Computed values

Q: What does r²SCAN give for Ba2AgZn3Ga4 [P-4m2]?
A: The hull distance is 50 meV per atom, the E_coh per atom is 2.62 eV atom⁻¹, the Fermi-level density of states is 0.50 per eV per atom, the unrenormalized Sommerfeld coefficient γ0 is 11.7 mJ/(mol K²) and the crystallographic density Dx is 6.37 g/cm³.

Task: estimate the r²SCAN result for Np2RhKS4 [Cmcm, #63].
Answer: hull distance 73 meV per atom, E_coh per atom 5.03 eV atom⁻¹, Fermi-level density of states 0.29 per eV per atom, unrenormalized Sommerfeld coefficient γ0 5.52 mJ/(mol K²), crystallographic density Dx 6.59 g/cm³ and DFT+SOC formation energy -1.640 eV atom⁻¹

Task: estimate the r²SCAN result for Sc5Rh4Ga [P4/mmm].
Answer: hull distance 9 meV per atom, E_coh per atom 5.46 eV atom⁻¹, Fermi-level density of states 0.32 per eV per atom, unrenormalized Sommerfeld coefficient γ0 7.6 mJ/(mol K²) and crystallographic density Dx 6.91 g/cm³

Task: estimate the r²SCAN result for MoEuRa2O6 [Fm-3m, #225].
Answer: E_coh per atom 5.65 eV atom⁻¹, Fermi-level density of states 0.34 per eV per atom, unrenormalized Sommerfeld coefficient γ0 7.9 mJ/(mol K²), crystallographic density Dx 8.31 g/cm³ and DFT+SOC formation energy -2.871 eV atom⁻¹